Simulation summary

At the r²SCAN level, tetragonal Ir2Rh4La (space group I4/mmm) shows a DOS at the Fermi level of 1.26 per eV per atom. At the r²SCAN level, orthorhombic Al2CoSc8 (space group Immm) shows a DOS at the Fermi level of 0.78 per eV per atom. According to r²SCAN+rVV10, monoclinic Bi5Sb3 (space group Cm) has a DOS at the Fermi level of 0.037 per eV per atom. At the r²SCAN level, cubic Cr4CdSe8 (space group F-43m) shows a DOS at the Fermi level of 0.19 per eV per atom. According to r²SCAN, tetragonal Zn3Sb2 (trizinc diantimonide) (space group P-421m) has a DOS at the Fermi level of 0.048 per eV per atom. At the r²SCAN level, tetragonal ZnFe7 (space group I4/mmm) shows a DOS at the Fermi level of 0.64 per eV per atom. According to r²SCAN, orthorhombic Ga7Mn5Zr (space group Imm2) has a DOS at the Fermi level of 0.43 per eV per atom. At the r²SCAN+rVV10 level, rhombohedral AlPdBa2 (space group R3m) shows a DOS at the Fermi level of 0.75 per eV per atom. At the r²SCAN level, cubic GaCoFe2 (space group F-43m) shows a DOS at the Fermi level of 0.69 per eV per atom. According to r²SCAN, monoclinic Au3AgPd6 (space group P21/m) has a DOS at the Fermi level of 0.82 per eV per atom. At the r²SCAN level, monoclinic Ni3GeSe5 (space group P2/m) shows a DOS at the Fermi level of 0.27 per eV per atom. At the r²SCAN level, monoclinic NiMnSi2 (space group Cm) shows a DOS at the Fermi level of 0.12 per eV per atom. According to r²SCAN+rVV10, trigonal La2CaTe3 (space group P-3m1) has a DOS at the Fermi level of 0.47 per eV per atom. According to r²SCAN, orthorhombic Y3SeO7 (space group C2221) has a DOS at the Fermi level of 0.15 per eV per atom. According to r²SCAN, tetragonal NbTaLaGe2 (space group I-4m2) has a DOS at the Fermi level of 0.33 per eV per atom. At the r²SCAN level, AgNi2S4 (space group Fd-3m) shows a DOS at the Fermi level of 0.38 per eV per atom.